First-principles data

Calculations on Ti3NbGa2N2 (P3m1) with r2SCAN yield an absorption of a small sphere in water (400 to 700 nm) of 13 μm²/μm³ and an absorption of a small sphere in water (700 to 1350 nm) of 5.2 μm²/μm³. Calculations on BaSnAs2 (I4/mcm) with r2SCAN+rVV10 yield an absorption of a small sphere in water (400 to 700 nm) of 6.4 μm²/μm³ and an absorption of a small sphere in water (700 to 1350 nm) of 0.41 μm²/μm³. With r2SCAN, we obtain for Mg8RuIn2 (Immm) an absorption of a small sphere in water (400 to 700 nm) of 11 μm²/μm³ and an absorption of a small sphere in water (700 to 1350 nm) of 5.4 μm²/μm³. With r2SCAN, we obtain for Ac2Mg6Si3 (P-62m) an absorption of a small sphere in water (400 to 700 nm) of 11 μm²/μm³ and an absorption of a small sphere in water (700 to 1350 nm) of 2.8 μm²/μm³. With r2SCAN, we obtain for CoNi2Cu (R-3m) an absorption of a small sphere in water (400 to 700 nm) of 15 μm²/μm³ and an absorption of a small sphere in water (700 to 1350 nm) of 3.5 μm²/μm³. Calculations on Ta6NiAl2 (P-62m) with r2SCAN yield an absorption of a small sphere in water (400 to 700 nm) of 12 μm²/μm³ and an absorption of a small sphere in water (700 to 1350 nm) of 4.0 μm²/μm³. Calculations on PtCuSi (F-43m) with r2SCAN yield an absorption of a small sphere in water (400 to 700 nm) of 37 μm²/μm³ and an absorption of a small sphere in water (700 to 1350 nm) of 1.0 μm²/μm³. With r2SCAN, we obtain for CaLa5Ga6 (Cmmm) an absorption of a small sphere in water (400 to 700 nm) of 16 μm²/μm³ and an absorption of a small sphere in water (700 to 1350 nm) of 3.6 μm²/μm³. With r2SCAN, we obtain for Rb2Mg5Pb3 (I4/mmm) an absorption of a small sphere in water (400 to 700 nm) of 10 μm²/μm³ and an absorption of a small sphere in water (700 to 1350 nm) of 2.8 μm²/μm³. Calculations on YPd6Zn6 (Immm) with r2SCAN yield an absorption of a small sphere in water (400 to 700 nm) of 19 μm²/μm³ and an absorption of a small sphere in water (700 to 1350 nm) of 4.1 μm²/μm³. Calculations on CaLa4Pt4 (I4/m) with r2SCAN yield an absorption of a small sphere in water (400 to 700 nm) of 25 μm²/μm³ and an absorption of a small sphere in water (700 to 1350 nm) of 5.4 μm²/μm³. Calculations on BaSrGe3 (Cmmm) with r2SCAN yield an absorption of a small sphere in water (400 to 700 nm) of 13 μm²/μm³ and an absorption of a small sphere in water (700 to 1350 nm) of 7.8 μm²/μm³. Calculations on Au2PdSn (I-4m2) with r2SCAN yield an absorption of a small sphere in water (400 to 700 nm) of 18 μm²/μm³ and an absorption of a small sphere in water (700 to 1350 nm) of 4.6 μm²/μm³. With r2SCAN, we obtain for FeOs2Be3 (P6_3/mmc) an absorption of a small sphere in water (400 to 700 nm) of 13 μm²/μm³ and an absorption of a small sphere in water (700 to 1350 nm) of 3.4 μm²/μm³. With r2SCAN, we obtain for Y2Ni3PdAs4 (P-4m2) an absorption of a small sphere in water (400 to 700 nm) of 17 μm²/μm³ and an absorption of a small sphere in water (700 to 1350 nm) of 6.5 μm²/μm³. Calculations on Ni7InP2 (I4/mmm) with r2SCAN yield an absorption of a small sphere in water (400 to 700 nm) of 20 μm²/μm³ and an absorption of a small sphere in water (700 to 1350 nm) of 4.6 μm²/μm³. Calculations on Y2PtCu (Pmc21) with r2SCAN yield an absorption of a small sphere in water (400 to 700 nm) of 23 μm²/μm³ and an absorption of a small sphere in water (700 to 1350 nm) of 5.5 μm²/μm³. With r2SCAN, we obtain for Pd6AlGe (P4/mmm) an absorption of a small sphere in water (400 to 700 nm) of 11 μm²/μm³ and an absorption of a small sphere in water (700 to 1350 nm) of 3.4 μm²/μm³. With r2SCAN, we obtain for LaZn4 (I4/mmm) an absorption of a small sphere in water (400 to 700 nm) of 23 μm²/μm³ and an absorption of a small sphere in water (700 to 1350 nm) of 5.1 μm²/μm³. Calculations on NiAgAu2 (P4/mmm) with r2SCAN yield an absorption of a small sphere in water (400 to 700 nm) of 20 μm²/μm³ and an absorption of a small sphere in water (700 to 1350 nm) of 4.0 μm²/μm³. With r2SCAN, we obtain for Mg2Ni2In3 (C2/m) an absorption of a small sphere in water (400 to 700 nm) of 14 μm²/μm³ and an absorption of a small sphere in water (700 to 1350 nm) of 4.9 μm²/μm³. With r2SCAN, we obtain for PtAs (P-3m1) an absorption of a small sphere in water (400 to 700 nm) of 15 μm²/μm³ and an absorption of a small sphere in water (700 to 1350 nm) of 5.7 μm²/μm³. With r2SCAN+rVV10, we obtain for KHgAs (P63/mmc) an absorption of a small sphere in water (400 to 700 nm) of 8.0 μm²/μm³ and an absorption of a small sphere in water (700 to 1350 nm) of 3.8 μm²/μm³. With r2SCAN, we obtain for Ba5Rh2Zn5 (C2/m) an absorption of a small sphere in water (400 to 700 nm) of 25 μm²/μm³ and an absorption of a small sphere in water (700 to 1350 nm) of 7.5 μm²/μm³. With r2SCAN, we obtain for Mg2Hf4CN (P-3m1) an absorption of a small sphere in water (400 to 700 nm) of 21 μm²/μm³ and an absorption of a small sphere in water (700 to 1350 nm) of 5.5 μm²/μm³. With r2SCAN, we obtain for La2YNi4Ga2 (C2/m) an absorption of a small sphere in water (400 to 700 nm) of 17 μm²/μm³ and an absorption of a small sphere in water (700 to 1350 nm) of 5.6 μm²/μm³. Calculations on NbPt8Zn2 (C2/m) with r2SCAN yield an absorption of a small sphere in water (400 to 700 nm) of 10 μm²/μm³ and an absorption of a small sphere in water (700 to 1350 nm) of 3.7 μm²/μm³. With r2SCAN, we obtain for ScHf2Zr4 (R-3m) an absorption of a small sphere in water (400 to 700 nm) of 13 μm²/μm³ and an absorption of a small sphere in water (700 to 1350 nm) of 4.4 μm²/μm³. With r2SCAN, we obtain for Y3Ga3Si2 (Cmcm) an absorption of a small sphere in water (400 to 700 nm) of 14 μm²/μm³ and an absorption of a small sphere in water (700 to 1350 nm) of 5.7 μm²/μm³. Calculations on Pt9Al2Sn (P4/mmm) with r2SCAN yield an absorption of a small sphere in water (400 to 700 nm) of 9.6 μm²/μm³ and an absorption of a small sphere in water (700 to 1350 nm) of 2.3 μm²/μm³. With r2SCAN, we obtain for BaRh2BiSb (P2_1/m) an absorption of a small sphere in water (400 to 700 nm) of 25 μm²/μm³ and an absorption of a small sphere in water (700 to 1350 nm) of 7.1 μm²/μm³. With r2SCAN, we obtain for Ba2InIrO6 (Fm-3m) an absorption of a small sphere in water (400 to 700 nm) of 8.8 μm²/μm³ and an absorption of a small sphere in water (700 to 1350 nm) of 0.21 μm²/μm³.